| Compound | Symmetry | Functional | Result |
|---|---|---|---|
| tetragonal ThCs2I5Cl | I4mm | r2SCAN+rVV10 | distance to the convex hull 13 meV/atom; energy of cohesion 3.61 eV/atom; D_calc 4.74 g cm⁻³; SOC-corrected formation energy -1.771 eV/atom |
| trigonal CdRbSbBr6 | P312 | r2SCAN+rVV10 | distance to the convex hull 44 meV/atom; energy of cohesion 2.61 eV/atom; D_calc 4.05 g cm⁻³; SOC-corrected formation energy -1.065 eV/atom |
| trigonal CeLi2As2 | P-3m1 | DFT (r2SCAN) | distance to the convex hull 12 meV/atom; energy of cohesion 3.72 eV/atom; D_calc 4.68 g cm⁻³ |
| monoclinic NpPaSr2S6 | P2_1/c | r2SCAN+rVV10 | distance to the convex hull 5 meV/atom; energy of cohesion 5.57 eV/atom; D_calc 5.24 g cm⁻³; SOC-corrected formation energy -2.149 eV/atom |